Computed values

crystal  symmetry  system  functional  result
PtRu3  Imm2  -  WC  density of states within about 0.2 eV of the Fermi level 1.095 states/eV per atom; mean Fermi velocity 3.835 10⁵ m/s
B4TaW3  Amm2  under biaxial strain of +3% in the (100) plane  r²SCAN  density of states within about 0.2 eV of the Fermi level 0.336 states/eV per atom; energy relative to the unstrained cell 34.97 meV/atom; mean in-plane stress, positive in tension 16.80 GPa
Fe3Pt4Al  Pmmm  -  HSE  density of states within about 0.2 eV of the Fermi level 0.249 states/eV per atom; spin polarisation near the Fermi level -21.11 %; largest spin moment on one atom 3.540 μB
Ti4W5  I4/mmm  uniaxial ε_[100] = +3.6%, ε⊥ = 0  GGA-PBEsol  density of states within about 0.2 eV of the Fermi level 1.241 states/eV per atom; energy relative to the unstrained cell 17.27 meV/atom; uniaxial stress, positive in tension 9.467 GPa
Ni7W  P-6m2  [1-100] axis strained uniaxially by +3%  SCAN  density of states within about 0.2 eV of the Fermi level 0.964 states/eV per atom
AuInSb  I4mm  -  MS-B86bl  density of states within about 0.2 eV of the Fermi level 0.455 states/eV per atom; mean Fermi velocity 8.434 10⁵ m/s
Bi2Sc6Zn  P-62m  (10-10) slab, t_film = 13.5 Å  r2SCAN+D3(BJ)-ATM+SOC  density of states within about 0.2 eV of the Fermi level 1.346 states/eV per atom
IrPdPt2Si4  Pm  under biaxial strain of -1% in the (010) plane  r²SCAN  density of states within about 0.2 eV of the Fermi level 0.218 states/eV per atom; energy relative to the unstrained cell 2.595 meV/atom; mean in-plane stress, positive in tension -2.861 GPa
HfSe6TiZr  P312  at 1 gigapascals  rVV10  density of states within about 0.2 eV of the Fermi level 0.178 states/eV per atom
MnNb5  Cmmm  -  WC  density of states within about 0.2 eV of the Fermi level 0.995 states/eV per atom
AgCu2Ru3  P3m1  -  LDA+SOC  density of states within about 0.2 eV of the Fermi level 1.076 states/eV per atom; largest spin moment on one atom 0.001 μB
CuRu2Zr3  P4/mmm  lattice parameters set to Zr3Fe2Cu values  GGA-PBEsol  density of states within about 0.2 eV of the Fermi level 0.593 states/eV per atom
SeSnTe  Immm  at 4.5 gigapascals  GAM  density of states within about 0.2 eV of the Fermi level 0.278 states/eV per atom
Ag2SbSe4Sn  P2/m  -  rMS-RPBEl  density of states within about 0.2 eV of the Fermi level 0.218 states/eV per atom
antiperovskite Co3InN  -  lattice parameters set to Co3PdN values  GGA-PBEsol  density of states within about 0.2 eV of the Fermi level 0.665 states/eV per atom; spin polarisation near the Fermi level -26.78 %; largest spin moment on one atom 0.791 μB
S3SeSnTa  P3m1  -  LDA  density of states within about 0.2 eV of the Fermi level 0.344 states/eV per atom